First-principles data

## LaIrAs₂ (R3̄m), 193Ir nuclear gamma resonance (NGR) spectrum
DFT-r2SCAN results
isomer shift against Ir metal (Ir): -0.69 mm/s

## Fe₃IrPd₁₂ (P4/mmm), 193Ir nuclear gamma resonance (NGR) spectrum
DFT-r2SCAN results
isomer shift against Ir metal (Ir): -0.16 mm/s

## Ni5Ir (Cm), 193Ir Mössbauer spectrum
DFT-r2SCAN results
isomer shift against Ir metal (Ir): 1.10 mm/s

## La₂IrPt (P2₁/m), 193Ir nuclear gamma resonance (NGR) spectrum
DFT-r2SCAN results
isomer shift against Ir metal (Ir): 2.43 mm/s

## Y₂NiIrAl₄ (Amm2), 193Ir nuclear gamma resonance (NGR) spectrum
DFT-r2SCAN results
isomer shift against Ir metal (Ir): 1.16 mm/s

## Ba5Ir2 (C2/c), 193Ir Mössbauer spectrum
DFT-r2SCAN results
isomer shift against Ir metal (Ir): 2.35 mm/s

## Cu3Ir4O12 (Im-3), 193Ir Mössbauer spectrum
DFT-r2SCAN results
isomer shift against Ir metal (Ir): -0.87 mm/s

## Sr₂IrZn₃Ge₄ (P4̄m2), 193Ir nuclear gamma resonance (NGR) spectrum
DFT-r2SCAN results
isomer shift against Ir metal (Ir): -0.39 mm/s

## HfZrFeIr (F4̄3m), 193Ir nuclear gamma resonance (NGR) spectrum
DFT-r2SCAN results
isomer shift against Ir metal (Ir): 2.12 mm/s
quadrupole splitting (Ir): 0.00 mm/s

## CaTiIr₂Ga (I4̄m2), 193Ir nuclear gamma resonance (NGR) spectrum
DFT-r2SCAN results
isomer shift against Ir metal (Ir): 2.00 mm/s

## WRh₃Ir₂ (Pmmn), 193Ir nuclear gamma resonance (NGR) spectrum
DFT-r2SCAN results
isomer shift against Ir metal (Ir): 0.61 mm/s

## Nb₄Ru₅Ir (P1̄), 193Ir nuclear gamma resonance (NGR) spectrum
DFT-r2SCAN results
isomer shift against Ir metal (Ir): 1.34 mm/s

## Sr₂Ca₆IrAu (Fm3̄m), 193Ir nuclear gamma resonance (NGR) spectrum
DFT-r2SCAN results
isomer shift against Ir metal (Ir): 2.72 mm/s
quadrupole splitting (Ir): 0.00 mm/s

## LaRhIrSnP (P4/nmm), 193Ir nuclear gamma resonance (NGR) spectrum
DFT-r2SCAN results
isomer shift against Ir metal (Ir): -0.82 mm/s

## IrIn₂Sn (Cmcm), 193Ir nuclear gamma resonance (NGR) spectrum
DFT-r2SCAN results
isomer shift against Ir metal (Ir): -0.57 mm/s

## Y₈IrAu₂ (C2/m), 193Ir nuclear gamma resonance (NGR) spectrum
DFT-r2SCAN results
isomer shift against Ir metal (Ir): 2.17 mm/s

## Y₂IrPdGa₄ (Amm2), 193Ir nuclear gamma resonance (NGR) spectrum
DFT-r2SCAN results
isomer shift against Ir metal (Ir): 0.20 mm/s

## CrIrAl₅ (P4/mmm), 193Ir nuclear gamma resonance (NGR) spectrum
DFT-r2SCAN results
isomer shift against Ir metal (Ir): 0.77 mm/s

## VCrCoIr (Pmmm), 193Ir nuclear gamma resonance (NGR) spectrum
DFT-r2SCAN results
isomer shift against Ir metal (Ir): 1.89 mm/s

## U₂Ir₂Sn (P4/mbm), 193Ir nuclear gamma resonance (NGR) spectrum
DFT-r2SCAN results
isomer shift against Ir metal (Ir): 2.29 mm/s

## Ca₂RhIrSn₄ (Amm2), 193Ir nuclear gamma resonance (NGR) spectrum
DFT-r2SCAN results
isomer shift against Ir metal (Ir): -0.22 mm/s